| Compound | Space group | Functional | Result |
|---|---|---|---|
| Li3LaCe2S6 | C2/m | r2SCAN | unit cell volume 547.9 Å³; number of atoms in the cell 24 |
| PtNiSi2 | Pmc21 | MACE-MPA-0 (machine-learned potential) | unit-cell volume 109.7 Å³; number of formula units Z 2 |
| RhPt | P4/nmm | PBEsol | unit cell volume 57.07 Å³; number of atoms in the cell 4 |
| YAlO3 | R-3c | WC | unit cell volume (hexagonal axes, Z = 6) 303.0 Å³ |
| C11b HfPd2 | - | MACE-MPA-0 (machine-learned potential) | cell volume (6 atoms) 104.3 Å³ |
| Ga3Al2As5 | I-4m2 | PBEsol+D3(BJ)+SOC | unit cell volume (20 atoms) 441.9 Å³ |
| HgZn2S3 | P3m1 | PET-OMat-S+D3(BJ) (machine-learned potential) | unit cell volume (Z = 1) 128.7 Å³; volume per atom 21.44 Å³ |
| YSc2N3 | P-3m1 | PET-OMat-S+D3(BJ) (machine-learned potential) | cell volume 73.52 Å³; number of atoms in the cell 6 |
| WRu3 | Imm2 | PET-OMat-S (machine-learned potential) | volume of the unit cell (8 atoms) 115.0 Å³ |
| CsLiMg2Bi2 | C2/m | HSEsol | volume of the unit cell 797.8 Å³; number of atoms in the cell 24 |
| V2S5 | Fdd2 | r2SCAN | unit-cell volume 1658 Å³; number of atoms in the cell 56 |
| Co3Al | Fm-3m | TM | volume of the unit cell 177.0 Å³; number of atoms in the cell 16 |
| K6OBr2Cl2 | C2/m | r2SCAN+rVV10 | conventional cell volume (22 atoms) 722.0 Å³; volume per atom 32.82 Å³ |
| RbKBi2O4 | C2 | SevenNet-0+D3(BJ) (machine-learned potential) | volume of the conventional unit cell (16 atoms) 323.3 Å³; volume per atom 20.21 Å³ |
| Cs2PoI6 | Fm-3m | r2SCAN | unit cell volume (Z = 4) 1729 Å³ |
| La2Ir3CuGa4 | P-4m2 | HSEsol | unit cell volume (Z = 1) 183.8 Å³; volume per atom 18.38 Å³ |
| KH | Fm-3m | r2SCAN+D3 | conventional cell volume 175.8 Å³; number of formula units Z 4 |
| Li4FeO5 | I4/m | r2SCAN | unit-cell volume 163.6 Å³; number of formula units Z 2 |
| In2GeS | I-42d | r2SCAN+rVV10 | cell volume 438.4 Å³; number of atoms in the cell 16 |
| zinc-blende InSb | F-43m | PBEsol | conventional cell volume (8 atoms) 274.2 Å³ |
| Ca3Ag3PSb2 | P-62m | PBEsol | cell volume V (Z = 1) 201.7 Å³ |
| Ag4Ta2AsPO12 | P1 | SevenNet-l3i5 (machine-learned potential) | unit cell volume 297.3 Å³; number of formula units Z 1; volume per atom 14.86 Å³ |
| In3ScO6 | R3 | optB88-vdW | volume of the unit cell (hexagonal axes, 30 atoms) 390.8 Å³; volume per atom 13.03 Å³ |
| CaCdSi | Cmcm | r2SCAN | cell volume V 282.1 Å³; number of atoms in the cell 12; volume per atom 23.51 Å³ |